Computed values

Q: What does r2SCAN+rVV10 give for ZnCdCl4 (P2/m)?
A: The magnetic moment is 0.00 μB per formula unit.

Task: estimate the r2SCAN+U result for periclase (magnesia).
Answer: magnetic moment 0.00 μB per formula unit

Q: What does r2SCAN0 give for Ra2MgF6 (I4/mmm)?
A: The magnetic moment is 0.00 μB per formula unit.

Q: What does r2SCAN+rVV10 give for NaGeTaO5 (C2/c)?
A: The magnetic moment is 0.00 μB per formula unit.

Q: What does DFT-r2SCAN give for RuCa2O5 (P-1)?
A: The magnetic moment is 0.00 μB per formula unit.

Q: What does DFT-PBEsol give for Cr3NbC4 (Pm-3m) (remark: another spin order may be lower)?
A: The magnetic moment is 3.97 μB per formula unit.

Q: What does DFT-r2SCAN give for InFe7N2 (Fm-3m)?
A: The magnetic moment is 17.05 μB per formula unit.

Q: What does DFT-PBEsol give for BaTm63 (Fm-3m) (remark: 4f moments left out)?
A: The magnetic moment is 0.00 μB per formula unit.

Q: What does DFT-r2SCAN give for Ni4CaCsAs4 (P4/mmm)?
A: The magnetic moment is 0.00 μB per formula unit.

Q: What does r2SCAN+rVV10 give for rock salt copper iodide?
A: The magnetic moment is 0.00 μB per formula unit.

Task: estimate the DFT-r2SCAN result for SrCr2As2 (I4/mmm) (remark: doubtful: it relaxed to a cell whose proportions differ from the given one's by over 8%).
Answer: magnetic moment 0.00 μB per formula unit

Q: What does DFT-r2SCAN give for Ag7ScAs (P4/nmm)?
A: The magnetic moment is 0.00 μB per formula unit.

Q: What does PBE+U give for EuY2Ni9Ga6 (P6/mmm) (remark: another spin order may be lower)?
A: The magnetic moment is 6.98 μB per formula unit.

Task: estimate the r2SCAN+rVV10 result for Rb9Mn2Se4Cl5 (I4/mmm).
Answer: magnetic moment 0.00 μB per formula unit

Task: estimate the DFT-r2SCAN result for KMnO4 (potassium manganate(VII)) (I-42m).
Answer: magnetic moment 0.00 μB per formula unit

Q: What does DFT-r2SCAN give for Cs3Au3Sn2 (R-3m)?
A: The magnetic moment is 0.00 μB per formula unit.

Task: estimate the LDA+U result for PtTbP (P-6m2) (remark: other calculations of this phase find no net moment).
Answer: magnetic moment 6.13 μB per formula unit

Task: estimate the DFT-HSE06 result for MnZnF4 (P1) (remark: not the ground state).
Answer: magnetic moment 5.00 μB per formula unit

Task: estimate the revTPSS result for AuSr3Si3 (C2/m).
Answer: magnetic moment 0.00 μB per formula unit

Task: estimate the DFT-HSE06 result for SnNiCdSe4 (I-4) (remark: not the ground state).
Answer: magnetic moment 2.00 μB per formula unit

Task: estimate the DFT-r2SCAN result for TiSc2Na3Se6 (P-3m1) (remark: the magnetic order is undecided).
Answer: magnetic moment 1.00 μB per formula unit

Task: estimate the DFT-r2SCAN result for AlAgCrWVTa (P4/nmm) (remark: the magnetic order is undecided).
Answer: magnetic moment 0.00 μB per formula unit

Task: estimate the DFT-PBE result for NiCr2B2 (Cmcm).
Answer: magnetic moment 0.06 μB per formula unit

Q: What does r2SCAN+rVV10 give for Nb4TiSe8 (P63/mmc)?
A: The magnetic moment is 0.3 μB per formula unit.

Q: What does r2SCAN+D4 give for TiZrTe4 (P-3m1)?
A: The magnetic moment is 0.00 μB per formula unit.

Task: estimate the DFT (LDA) result for CoIr2Fe (Pmmn) (remark: another spin order may be lower).
Answer: magnetic moment 2.06 μB per formula unit

Q: What does r2SCAN+rVV10 give for Au3AsSe4 (Pmn21)?
A: The magnetic moment is 0.00 μB per formula unit.

Task: estimate the DFT-r2SCAN result for PtY2Si (Amm2).
Answer: magnetic moment 0.00 μB per formula unit

Task: estimate the DFT-r2SCAN result for zinc blende cobalt mononitride.
Answer: magnetic moment 0.69 μB per formula unit

Task: estimate the DFT-r2SCAN result for TiYN2 (P63/mmc).
Answer: magnetic moment 0.00 μB per formula unit

Task: estimate the DFT-r2SCAN result for Gd2Mg3Ru (P4/mmm) (remark: the magnetic order is undecided).
Answer: magnetic moment 0.00 μB per formula unit

Q: What does DFT-r2SCAN give for TiW4Si3 (I4/mcm)?
A: The magnetic moment is 0.00 μB per formula unit.